Computed values

crystal & symmetry & functional & cell volume V [Å³] & number of atoms in the cell \\
\hline
BaAuTeCl & P4/nmm & r²SCAN+rVV10 & 223.0 & 8 \\